First-principles data

According to HSE06, Cs3Sn2Br9 in P-3m1 has a calculated band gap including spin-orbit coupling of 0.00 eV. At the r2SCAN level, DyPt2Si in Pnma (remark: 4f levels left out) shows a calculated band gap including spin-orbit coupling of 0.00 eV. At the r2SCAN level, PtVS2 in R-3m shows a calculated band gap including spin-orbit coupling of 0.00 eV. At the r²SCAN+rVV10 level, K2CeU2S6 in C2/m shows a calculated band gap including spin-orbit coupling of 0.00 eV.